Calculated properties

## SnZnS2 [R3m]
optB86b-vdW results
unit-cell volume (hexagonal axes): 296.6 Å³
number of atoms in the cell: 12

## CaNiO3Pt3S5 [Cm]
r²SCAN+rVV10 results
remark: not the ground state
cell volume V: 477.8 Å³
number of formula units Z: 2

## LaMn2SiN [Cmcm]
MS1 results
volume of the conventional unit cell (Z = 4): 313.9 Å³

## O3PdSr2 [Immm]
PBE results
unit-cell volume (12 atoms): 186.3 Å³
volume per atom: 15.53 Å³

## Hg3Se4Zn [I-42m]
r²SCAN+rVV10 results
unit-cell volume (16 atoms): 434.6 Å³

## AlAu2Sc [Fm-3m]
r²SCAN+rVV10 results
unit cell volume: 277.8 Å³
number of atoms in the cell: 16

## Cl6CsInMn [P312]
PBEsol results
unit cell volume: 285.9 Å³
number of atoms in the cell: 9

## F6KRb2Tl [P21/c]
r2SCAN results
unit cell volume: 391.0 Å³
number of atoms in the cell: 20

## calcium gallate [P21/m]
PBEsol results
volume of the unit cell (14 atoms): 158.3 Å³
volume per atom: 11.31 Å³

## CaHfSb [P4/nmm]
r²SCAN+rVV10 results
unit cell volume: 155.1 Å³
number of atoms in the cell: 6

## Al3Bi2C5NaZr4 [P-6m2]
r2SCAN results
unit cell volume: 236.4 Å³
number of formula units Z: 1

## H2KO3PS [Cm]
PET-OMat-S (machine-learned potential) results
volume of the conventional unit cell (16 atoms): 241.9 Å³

## wurtz-stannite Cu2MgSe4Si
r²SCAN+rVV10 results
cell volume: 347.0 Å³
number of atoms in the cell: 16

## INi2Pr2 [P63/mmc]
PET-OMat-S (machine-learned potential) results
cell volume: 256.7 Å³
number of formula units Z: 2

## CoF6Ga [R-3]
r²SCAN+rVV10 results
conventional cell volume (hexagonal axes, Z = 3): 269.4 Å³
volume per atom: 11.22 Å³

## AuPt4Zn3 [Fmmm]
r2SCAN results
conventional cell volume: 474.4 Å³
number of atoms in the cell: 32

## Lu6Mo2Fe9Al [P-3m1]
r2SCAN results
volume of the conventional unit cell (18 atoms): 298.4 Å³

## Na4PrPu3S8 [R-3m]
r2SCAN results
volume of the unit cell (hexagonal axes, Z = 3): 1158 Å³
volume per atom: 24.12 Å³

## Al3GaN4 [C2/m]
PET-MAD-S 1.6 (machine-learned potential) results
volume of the conventional unit cell (16 atoms): 136.4 Å³

## cesium tetrafluoroaluminate [P-62m]
r2SCAN results
unit cell volume: 288.5 Å³
number of atoms in the cell: 18

## Li3S3SbSe [Cm]
r2SCAN results
volume of the unit cell: 362.1 Å³
number of formula units Z: 2

## Zr8Rh3Cu [P4/mmm]
r2SCAN results
cell volume (Z = 1): 232.1 Å³

## C3Hf4N3Zr2 [C2/m]
MACE-MPA-0 (machine-learned potential) results
volume of the unit cell (24 atoms): 294.4 Å³

## AgCr3Pd12 [P4/mmm]
r2SCAN results
unit-cell volume (16 atoms): 238.7 Å³
volume per atom: 14.92 Å³

## Na2Pb3S4 [C2/m]
r²SCAN+rVV10 results
cell volume V: 488.5 Å³
number of formula units Z: 2

## Cr3Pd [Pm-3n]
r2SCAN results
volume of the unit cell: 98.58 Å³
number of formula units Z: 2

## CCr2Mg [P63/mmc]
PBEsol results
cell volume (8 atoms): 95.04 Å³

## Na3MnCr3S8 [R-3m]
r2SCAN results
volume of the unit cell (hexagonal axes): 842.9 Å³
number of formula units Z: 3

## H4Na2Pt [I4/mmm]
PBEsol results
cell volume V: 179.1 Å³
number of atoms in the cell: 14

## indium monosulfide [Pnnm]
r2SCAN results
unit cell volume: 198.8 Å³
number of atoms in the cell: 8

## Ti5In2 [C2/m]
r2SCAN results
cell volume V (14 atoms): 258.4 Å³

## MoO10TiV2 [P21]
r²SCAN+rVV10 results
unit cell volume (Z = 2): 416.9 Å³
volume per atom: 14.89 Å³